DFT results

| Crystal | Space group | Theory | Result |
|---|---|---|---|
| tetragonal Mg4CdO5 | I4/m, #87 | GGA-PBEsol | cell volume 204.0 Å³; number of atoms in the cell 20 |
| LuTaO4 | Pmn21 | r²SCAN | volume of the unit cell 253.0 Å³; number of atoms in the cell 12 |